Calculated properties

crystal  symmetry  case  functional  remark  result
Ag3CoF6  P21/c  -  r²SCAN+U  -  hole effective mass at 15° from [101] 10 m0; hole effective mass at 16° from [10−1] 16 m0; hole effective mass along b 17 m0
Mg₃Pd₁₂Au  #123  -  r2SCAN meta-GGA  -  DOS at E_F 0.94 per eV per atom
mu-Ta₇Fe₆  -  -  r2SCAN meta-GGA  -  Ta 5d orbital occupancy per atom 4.1; tantalum 5d band centre (filled states only, Fermi level at zero) -2.27 eV; Fe 3d orbital occupancy per atom 6.7; iron 3d band centre (filled states only, Fermi level at zero) -2.56 eV
MgZnS₂  #115  -  a calculation of effective masses (r²SCAN on HSE06's structure, without spin-orbit coupling)  -  splitting between the spin-up and spin-down valence band maxima 0.00 eV
K₂MnV₄O₁₂  #14  -  HSE06 hybrid DFT  -  largest sphere-integrated Mn moment magnitude 4.15 μB
CuScHfSe₄  #74  Sc vacancy, in the growth that favours it most  r²SCAN with HSE06 band edges  further charges may be stable  charge-state -3 formation energy (E_F at the VB maximum) 2.83 eV
triclinic potassium gadolinium molybdate  -  -  r2SCAN meta-GGA  -  Néel transition temperature 0.25 K; molecular-field ordering temperature 0.93 K; Curie–Weiss temperature -1.2 K; magnon band width 0.057 meV; fastest spin-wave speed 0.027 km s⁻¹; smallest spin wave velocity 0.01 km s⁻¹
In3AlAs4  P-43m  holes  HSE06 with spin–orbit coupling  -  Seebeck coefficient at 600 K and a carrier concentration of 1e+18 cm⁻³ 586 uV/K; Seebeck coefficient at 600 K and a carrier concentration of 1e+19 cm⁻³ 389 uV/K; Seebeck coefficient at 600 K and a carrier concentration of 1e+20 cm⁻³ 206 uV/K; Seebeck coefficient at 600 K and a carrier concentration of 1e+21 cm⁻³ 82 uV/K
Sc₃RuPd₂Ga₃  #189  -  r2SCAN meta-GGA  -  average volume of scandium atoms by Bader partitioning 10.8 Å³; average volume of ruthenium atoms by Bader partitioning 20.6 Å³; average volume of palladium atoms by Bader partitioning 23.1 Å³; average volume of gallium atoms by Bader partitioning 17.4 Å³
TiZnAl₂  #123  -  r2SCAN meta-GGA  -  Ti 3d orbital occupancy per atom 3.3; titanium 3d band centre (filled states only, Fermi level at zero) -1.83 eV; Zn 3d orbital occupancy per atom 9.9; zinc 3d band centre (filled states only, Fermi level at zero) -7.82 eV; Al 3p orbital occupancy per atom 2.5; aluminum 3p band centre (filled states only, Fermi level at zero) -3.86 eV
Ca5Si2O8(CO3)  P21/c  F on O's site, site 4e at 0.03 0.15 0.62, in the growth that favours it most  r²SCAN with HSE06 band edges  further charges may be stable  charge-state +1 formation energy (E_F at the VB maximum) -1.87 eV
YNiP  #194  -  r2SCAN meta-GGA  -  ε_2^inter(3 eV) 5.9; ε_2^inter(5 eV) 8.5
Co₅Ga₃Sn₂  #63  -  r2SCAN meta-GGA  -  formation enthalpy -0.02 eV atom⁻¹
LaAgIn  Imm2  -  r2SCAN meta-GGA  -  unscreened intraband plasma energy 2.37 eV; lowest of the three principal unscreened plasma energies 2.22 eV; lowest plasmon energy 11.39 eV; −Re(ε)/Im(ε) at a wavelength of 633 nm 0.17; total solar absorptance of an opaque surface 44 %; light transmittance τ_v of a 10 nm layer 27 %
Hf₃ZrBN₃  #160  -  r2SCAN meta-GGA  -  atomic volume 12.3 Å3/atom
ZrGeAs  #62  -  r2SCAN meta-GGA  -  principal EFG component V_zz at the Zr site 2.97 ×10²¹ V/m²; zirconium electric field gradient (EFG) asymmetry parameter 0.91; magnitude of the Zr quadrupole coupling constant 12.7 MHz; highest zero-field quadrupole resonance frequency of the Zr nuclei 3.40 MHz; principal EFG component V_zz at the Ge site -18.0 ×10²¹ V/m²; germanium electric field gradient (EFG) asymmetry parameter 0.00